First-principles data

Within r2SCAN + spin-orbit coupling, C15H14O2 (P-1) is found to have an energy separation of the spin-split valence bands of 0.00 meV, a spin-splitting parameter α of the valence band of 0.00 eV Å, a spin-splitting energy ΔE (CB) of 0.00 meV and a conduction-band spin-splitting constant α of 0.00 eV Å.
Within HSE, Ag2Pd3Te8 (C2/m, no. 12) is found to have a bandgap calculated with spin–orbit coupling (SOC) of 0.00 eV.
Within BEEF-vdW, K2Mn(SO4)2·2H2O (P-1, no. 2) is found to have a ΔEf of -1.48 eV atom⁻¹. Experiment gives K2Mn(SO4)2(H2O)2 (phase not stated) a formation enthalpy of -743.7 kcal/mol (298 K).
Within LDA, C4H5BrN2O (P-1, no. 2) (P = 1 GPa) is found to have a calculated direct band gap of 3.578 eV.
Rh4In3Ga (P4/mmm, no. 123) was studied in r²SCAN (remark: metallic, and in good metals electrons carry most of the heat), where its B/G ratio equals 2.56, its longitudinal acoustic velocity equals 5.00 km s⁻¹, its S-wave velocity VS equals 2.54 km s⁻¹, its average sound velocity equals 2.84 km s⁻¹, its characteristic Debye temperature Θ equals 338 K and its lower limit of lattice thermal conductivity equals 0.89 W m⁻¹ K⁻¹.
Within r2SCAN shifted to the HSE06 gap, RbTiVS4 (Cm, no. 8) is found to have a calculated blueshift of the absorption onset from the bandgap of 0.01 eV, a lowest photon energy with direct absorption coefficient α_dir ≥ 10 μm⁻¹ of 1.16 eV, an α at 589 nm (direct transitions only) of 29 per μm and an ideal solar cell efficiency η (thickness L = 0.5 μm, direct absorption) of 33.1 %.
CdPb2O2At2 (C2/m, no. 12) was studied in r2SCAN+rVV10, where its effective hole mass for density of states calculations equals 1.5 m_e, its VB effective density of states at 300 K equals 4.6e+19 per cm³ and its energy separation ΔE to the next valence band equals 0.12 eV.
Within HSE12, Cd3Hg2Se5 (I-4m2) (-2% uniaxial strain along [100]) is found to have a calculated direct band gap of 0.933 eV, an energy relative to the unstrained structure of 1.769 meV/atom and an axial stress under uniaxial loading (tensile positive) of -0.971 GPa.
Within PET-OMAD-S (machine-learned potential), AgIn4AlSe8 (P-42m) is found to have a lowest ω_opt(Γ) (< 0 if imaginary) of 36.13 cm-1, a mean κ_lat (T = 300 K) of 1.585 W m⁻¹ K⁻¹, a phonon thermal conductivity perpendicular to the c-axis at 300 K of 1.937 W m⁻¹ K⁻¹, a κL along the c axis at 300 K of 0.882 W m⁻¹ K⁻¹ and a direction-averaged lattice contribution to the thermal conductivity at 300 K with every element isotopically pure of 1.596 W m⁻¹ K⁻¹.
CeGdAs (I4/mmm, no. 139) was studied in r²SCAN, where its ρλ figure of merit along the worst transport axis equals 90.0 ×10⁻¹⁶ Ω m² and its current spin polarization equals 32 %.
A neutral O vacancy defect (on the site with bonds of Zn 1.98, In 2.15, In 2.17, In 2.17 Å) in InGaZnO4 (ordered crystalline, q = 0) was studied in RPA+ on r2SCAN's orbitals (remark: this method missed its lab check), where its ΔEf referenced to half a gas-phase O2 molecule equals 4.62 eV.
Within r²SCAN, RbSO2F (P2_1/m, no. 11) is found to have an average Bader charge of Rb of 0.91 e, an average Bader charge of S of 2.53 e, an average Bader charge of O of -1.38 e and an average Bader charge of F of -0.68 e.
NbVS4 (Pmma, no. 51) was studied in r2SCAN+rVV10, where its incompressibility equals 49 GPa.
Within a learned potential, As-Te-Ge-Se glass (27.5 at.% Te, 18 at.% Ge and 13.5 at.% Se, balance As) is found to have a volumetric mass density of 4.853 g/cc, an atom density of 32.64 atoms/nm³ and a mean number of nearest neighbours per atom of 2.817.
Within r²SCAN, ThMg3Rh4 (R-3m, no. 166) is found to have a reflectance at 450 nm of 57 %, a reflectance at 550 nm of 57 %, a reflectance at 633 nm of 54 % and a reflectance at 650 nm of 54 %.
The (100) surface plane of CsCuF3 (P4/mbm, no. 127) (slab thickness = 6.4 Å) was studied in r2SCAN+rVV10, where its largest single-site spin moment (m_max) equals 0.763 μ_B.
Within r²SCAN, KIrTeO6 (Imma, no. 74) (remark: With all its spins parallel, the crystal lies 54 meV per spin above this order in r2SCAN, which is far more than in the model. So its spins don't follow the model, and none of these values can be relied on) is found to have a mean Ir spin magnetic moment including the spin polarization it induces of 1.61 μ_B.
K2Ni(CO3)(PO4) (P21/m) was studied in r2SCAN+U, where its EFG tensor eigenvalue Vzz for K equals -1.55 ×10²¹ V/m², its asymmetry parameter η of the K EFG tensor equals 0.79, its magnitude of CQ(K) equals 2.25 MHz, its highest K NQR frequency equals 1.24 MHz, its EFG tensor eigenvalue Vzz for Ni equals -1.32 ×10²¹ V/m² and its asymmetry parameter η of the Ni EFG tensor equals 0.62.
Y4CTe2Se (P2/m, no. 10) was studied in r²SCAN, where its electron occupation of the 4d subshell per yttrium atom equals 2.0, its electron occupation of the 2p subshell per carbon atom equals 3.4, its occupied C 2p band center relative to the Fermi level equals -2.29 eV, its electron occupation of the 5s subshell per tellurium atom equals 1.6, its occupied Te 5s band center relative to the Fermi level equals -12.07 eV and its electron occupation of the 5p subshell per tellurium atom equals 4.6.
A two-dimensional (2D) nanosheet of PbAt2 (two monolayers stacked with a 180° twist, astatine above astatine) was studied in GGA-PBEsol, where its ionization energy equals 5.73 eV.
Ga3AlPAs3 (Pmm2, no. 25) (+1.5% uniaxial deformation along [010]) was studied in GGA-PBEsol, where its lowest ω_opt(Γ) (< 0 if imaginary) equals 67.23 cm-1.
Within r²SCAN, Ba3Au2Zn (P4/mmm, no. 123) is found to have a CIELAB lightness L* of 73, an a* coordinate in CIELAB color space of 0.00, a CIELAB b* of 4 and a metric chroma C*ab of 4.
Pt5Zn3 (R-3m, no. 166) was studied in MS0, where its mean atomic volume equals 14.2 Å³ per atom.
InSe3 (P1) was studied in r²SCAN, where its refractive index with the optical electric field at polar angle 83° from the z-axis and azimuthal angle −29° from the x-axis equals 2.655, its refractive index with the optical electric field at polar angle 77° from the z-axis and azimuthal angle −121° from the x-axis equals 2.785 and its refractive index with the optical electric field at polar angle 15° from the z-axis and azimuthal angle 89° from the x-axis equals 3.080.
Within MACE-MPA-0 (machine-learned potential), SmPt2Zn2 (P4/mmm, no. 123) is found to have a G_VRH of 32.25 GPa, an isotropic Young's modulus in the Voigt–Reuss–Hill (VRH) scheme of 87.68 GPa, an elastic constant C11 of 142.2 GPa, an elastic constant C12 of 55.87 GPa, an elastic constant C13 of 99.12 GPa and an elastic constant C33 of 185.8 GPa.
The (0001) surface plane of thallium molybdenum purple bronze (TlMo6O17) (terminated by half a plane of Tl over O) was studied in r²SCAN, where its surface relaxation Δz of the outer Tl atoms (relative to the slab center, outward positive) equals -0.23 Å.
Within r²SCAN, GdNpO4 (P4/mmm, no. 123) is found to have a μ_Gd of 6.87 μ_B, a μ_Np of 1.94 μ_B and a μ_O of -0.05 μ_B.
Within r²SCAN, Mg2Rh4In2B (I4/mmm, no. 139) is found to have an electron occupation of the 2p subshell per boron atom of 2.4 and an occupied B 2p band center relative to the Fermi level of -4.67 eV.
Within r²SCAN, Sc3Ru4Ga (P4/mmm, no. 123) is found to have an interband contribution to ε2 at 3 eV of 13 and an interband contribution to ε2 at 5 eV of 13.
NiPd5 (Cmmm, no. 65) was studied in r²SCAN, where its Bader volume averaged over Ni sites equals 11.1 Å³ and its Bader volume averaged over Pd sites equals 15.0 Å³.
Within r²SCAN, BaMnAsF (P4/nmm, no. 129) is found to have a G of 32.1 GPa, a tensile modulus of 80.3 GPa, a Poisson's ratio ν of 0.25, a ρ_calc of 5.44 g/cc, a bulk modulus under hydrostatic loading of 53.2 GPa and an A^U of 0.35.
Within r²SCAN, La3Pd2Cu3 (P-62m, no. 189) is found to have a ΔEf of -0.41 eV atom⁻¹.